Calculated properties

* InCu$_{2}$Ag$_{3}$ (space group P-6m2): PET-OMat-S (machine-learned potential) unit cell volume 101.8 Å³, number of atoms in the cell 6
* LaBiAl2O6 (space group Imm2): r²SCAN unit cell volume 220.0 Å³, number of formula units Z 2
* OsMgO$_{4}$ (space group Cmmm): MS-B86bl unit cell volume (Z = 2) 134.1 Å³, volume per atom 11.18 Å³
* ZnMo$_{2}$Ti$_{3}$ (space group P4/mmm): LDA unit cell volume (6 atoms) 89.35 Å³